DFT-PBEsol predicts that SrHf2N3 (P-3m1) has a unit cell volume (Z = 1) of 78.06 Å³ and a volume per atom of 13.01 Å³.
DFT-PBE predicts that vanadium chromium silicide (VCr2Si6) (C222, #21) has a unit cell volume of 219.4 Å³, a number of atoms in the cell of 18 and a volume per atom of 12.19 Å³.
r2SCAN+rVV10 gives rhenium hexachloride (R-3, #148) a unit cell volume (hexagonal axes) of 494.6 Å³ and a number of atoms in the cell of 21.
DFT-r2SCAN predicts that Zn12As7Te2 (C2/m, #12) has a unit cell volume (Z = 2) of 918.1 Å³.
DFT-r2SCAN gives intermetallic Ti2CrSn4 (P-1, #2) a unit cell volume (Z = 4) of 600.3 Å³.
DFT-HSE06 predicts that zinc nickel oxide (Zn3NiO4) (Cmmm, #65) (remark: not the ground state) has a unit cell volume (Z = 2) of 153.7 Å³.
DFT-PBE gives tantalum phosphide (Fm-3m, #225) a unit cell volume of 130.2 Å³ and a number of formula units Z of 4.
PBEsol+D3(BJ) gives zinc indium tin nitride (ZnIn2SnN4) (I-4, #82) a unit cell volume of 231.1 Å³ and a number of atoms in the cell of 16.
DFT (LDA) predicts that Ge5C (Imm2, #44) has a unit cell volume of 214.0 Å³ and a number of atoms in the cell of 12.
DFT-PBE predicts that cubic perovskite lead metastannate has a unit cell volume of 71.35 Å³ and a number of atoms in the cell of 5.
DFT-r2SCAN gives Zr10C9 (C2/c) a unit cell volume of 1050 Å³ and a number of atoms in the cell of 76.
LAK predicts that Al3Be22Si24P47 (P2, #3) has a unit cell volume (96 atoms) of 1653 Å³ and a volume per atom of 17.22 Å³.
DFT-HSE06 gives Be3(BO3)(CO3)(OH) (P1, #1) a unit cell volume of 116.0 Å³ and a number of formula units Z of 1.
DFT-r2SCAN predicts that potassium magnesium carbonate (R-3m, #166) has a unit cell volume (hexagonal axes, 33 atoms) of 395.3 Å³.
MACE-MPA-0 (machine-learned potential) gives chromium aluminum telluride (Cr4AlTe8) (F-43m, #216) a unit cell volume of 1461 Å³, a number of atoms in the cell of 52 and a volume per atom of 28.10 Å³.
DFT-HSE06 predicts that BeZnSi2N4 (Pc, #7) has a unit cell volume (Z = 2) of 148.5 Å³ and a volume per atom of 9.280 Å³.
DFT-PBE predicts that intermetallic Ag3Cd3Sn2 (Pmm2, #25) has a unit cell volume (Z = 1) of 176.1 Å³ and a volume per atom of 22.02 Å³.
DFT-PBE gives intermetallic NiPd (P-3m1, #164) a unit cell volume (Z = 2) of 53.53 Å³.
DFT-r2SCAN gives La2NiPd3Sb4 (P-4m2) a unit cell volume of 224.3 Å³ and a number of atoms in the cell of 10.
DFT-r2SCAN predicts that Ga3NP2 (P3m1) has a unit cell volume of 206.5 Å³, a number of formula units Z of 2 and a volume per atom of 17.21 Å³.
DFT-HSE06 gives manganese monosulfide (I4/m, #87) a unit cell volume of 416.8 Å³ and a number of atoms in the cell of 16.
HISS predicts that LaSe2 (C2/m) has a unit cell volume (Z = 4) of 355.3 Å³.
DFT-r2SCAN gives trimanganese carbide (Pnma, #62) a unit cell volume (Z = 4) of 143.0 Å³.
DFT-PBE predicts that intermetallic CsBa4Pt5 (Cmcm, #63) has a unit cell volume of 1288 Å³ and a number of formula units Z of 4.
r2SCAN+D3(BJ) predicts that C4H10N2O4 (P212121) has a unit cell volume (Z = 4) of 618.8 Å³ and a volume per atom of 7.734 Å³.
DFT (LDA) gives ZnTh(BO3)2 (P-4n2) a unit cell volume (Z = 2) of 240.8 Å³.
DFT-PBEsol gives Pb3Si5 (Amm2) a unit cell volume (16 atoms) of 423.3 Å³ and a volume per atom of 26.45 Å³.
r2SCAN+rVV10 gives In3GeO6 (Ia-3, #206) a unit cell volume of 993.6 Å³ and a number of atoms in the cell of 80.
DFT-PBE gives intermetallic Sm11Ni4In9 (Cmmm, #65) a unit cell volume (48 atoms) of 1206 Å³.
DFT-HSE06 predicts that intermetallic Au3Zn (P-6m2, #187) has a unit cell volume (Z = 1) of 67.39 Å³ and a volume per atom of 16.85 Å³.
DFT-PBEsol predicts that intermetallic Nb8Ni3Pt (C2/m, #12) has a unit cell volume of 371.1 Å³ and a number of formula units Z of 2.
rMS-RPBEl predicts that intermetallic LaCeIr2Ga6 (Amm2, #38) has a unit cell volume (20 atoms) of 387.1 Å³.